{"compound": "antiperovskite CMgNi3", "method": "PBE", "unit cell volume [Å³]": 55.69, "number of formula units Z": 1}